Simulation summary

When Pm-3m NdHg(110)/I4/m Nb21S8(110) is calculated with r²SCAN+rVV10, the work of separation is 2.80 J m⁻², the minimum interfacial distance is 2.72 Å and the contact potential difference is -0.16 eV.

We ran DFT-r2SCAN on a Ga antisite on the As site neighboring S at the As position in GaAs and found that its ΔE relative to the closest pair (lowest found, q = -1, d = 5.67 Å) is 0.21 eV.